First-principles data

Calculations on FeTa3N6 in Pcca with DFT-r2SCAN yield a theoretical least direct gap of 0.30 eV.

Calculations on triclinic As6Ba2O11 in P1 with DFT-HSE06 yield a theoretical least direct gap of 4.62 eV and a theoretical band gap with spin-orbit coupling of 4.49 eV.

With DFT-HSE06, we obtain for orthorhombic AsAuRb2 in Cmcm a theoretical least direct gap of 1.56 eV.

With DFT-HSE06, we obtain for orthorhombic CaMg2O7Ti2 in Imm2 a theoretical least direct gap of 4.87 eV and a theoretical band gap with spin-orbit coupling of 3.95 eV.

With DFT-r2SCAN, we obtain for AuGaSiO5 in P2/m a theoretical least direct gap of 2.85 eV.

Calculations on hexagonal Br2CeH in P63/mmc with DFT-HSE06 yield a theoretical least direct gap of 4.11 eV.

Calculations on trigonal CuF6Os in P-31c with r2SCAN+U yield a theoretical least direct gap of 0.46 eV and a theoretical band gap with spin-orbit coupling of 0.24 eV.

With DFT-HSE06, we obtain for trigonal F6GaLiPd in P-31c a theoretical least direct gap of 4.39 eV.

Calculations on rhombohedral Br3H4NSn in R3 with DFT-HSE06 yield a theoretical least direct gap of 2.32 eV, a theoretical band gap with spin-orbit coupling of 1.89 eV and a theoretical least direct gap with spin-orbit coupling of 2.05 eV.

Calculations on orthorhombic AlCsO4Te in Cmc21 with DFT-HSE06 yield a theoretical least direct gap of 4.91 eV and a theoretical band gap with spin-orbit coupling of 4.88 eV.

Calculations on monoclinic Au2MgMnO6 in C2/c with DFT-HSE06 yield a theoretical least direct gap of 2.43 eV and a theoretical band gap with spin-orbit coupling of 2.39 eV.

Calculations on tetragonal La3MoN5 in I4/mcm with DFT-r2SCAN yield a theoretical least direct gap of 1.04 eV.

With r2SCAN+rVV10, we obtain for BiCdO2F in P21/m a theoretical least direct gap of 3.20 eV and a theoretical band gap with spin-orbit coupling of 3.05 eV.

Calculations on orthorhombic As3NbOSr3 in Pnma with DFT-HSE06 yield a theoretical least direct gap of 1.80 eV and a theoretical band gap with spin-orbit coupling of 1.73 eV.

With DFT-HSE06, we obtain for C30H40Br2O2S2 in P-1 a theoretical least direct gap of 3.98 eV and a theoretical band gap with spin-orbit coupling of 3.98 eV.

With DFT-HSE06, we obtain for monoclinic Bi2In4S9 in P21/m a theoretical least direct gap of 2.55 eV.

With DFT-HSE06, we obtain for monoclinic CaO6PtSr2 in P21/c a theoretical least direct gap of 0.67 eV.

Calculations on triclinic C10H12IN3O in P-1 with DFT-HSE06 yield a theoretical least direct gap of 3.36 eV, a theoretical band gap with spin-orbit coupling of 3.11 eV and a theoretical least direct gap with spin-orbit coupling of 3.13 eV.

Calculations on monoclinic Ba3I8Li2 in C2/m with r2SCAN+rVV10 yield a theoretical least direct gap of 3.80 eV and a theoretical band gap with spin-orbit coupling of 3.57 eV.

Calculations on monoclinic Ag2Cr2MnS6 in C2/m with DFT-HSE06 yield a theoretical least direct gap of 1.33 eV.

With r2SCAN0, we obtain for FeOCl in Pmmn (on the r2SCAN+U+rVV10 structure) a theoretical least direct gap of 4.33 eV.

Calculations on monoclinic Cu2NiO4 in C2/c with DFT-HSE06 yield a theoretical least direct gap of 1.57 eV.

With DFT-HSE06, we obtain for rhombohedral Bi2MgO6Ti in R3 a theoretical least direct gap of 3.98 eV.

Calculations on monoclinic B4Mn3O12Tl in C2 with DFT-HSE06 yield a theoretical least direct gap of 2.34 eV and a theoretical band gap with spin-orbit coupling of 1.96 eV.

Calculations on triclinic Cl2Re3S4Tl in P-1 with DFT-HSE06 yield a theoretical least direct gap of 2.61 eV, a theoretical band gap with spin-orbit coupling of 2.39 eV and a theoretical least direct gap with spin-orbit coupling of 2.49 eV.

With DFT-HSE06, we obtain for cubic MgMnO2 in Fd-3m a theoretical least direct gap of 3.58 eV.

With DFT-HSE06, we obtain for monoclinic Bi14O34S5 in C2 a theoretical least direct gap of 2.20 eV, a theoretical band gap with spin-orbit coupling of 1.63 eV and a theoretical least direct gap with spin-orbit coupling of 1.74 eV.

With DFT-HSE06, we obtain for C10H8N2Se in P-1 a theoretical least direct gap of 4.00 eV and a theoretical band gap with spin-orbit coupling of 3.79 eV.

With DFT-HSE06, we obtain for BaMoCl6 in R-3 a theoretical least direct gap of 1.61 eV.

Calculations on monoclinic Cu2SSe2Zr in C2/m with DFT-HSE06 yield a theoretical least direct gap of 1.44 eV and a theoretical band gap with spin-orbit coupling of 1.16 eV.

With DFT-r2SCAN, we obtain for tetragonal Ca2KO10Ta3 in P4/mmm a theoretical least direct gap of 3.08 eV and a theoretical band gap with spin-orbit coupling of 2.72 eV.

With DFT-HSE06, we obtain for Rb2Zn3S4 in Ibam a theoretical least direct gap of 3.83 eV and a theoretical band gap with spin-orbit coupling of 3.81 eV.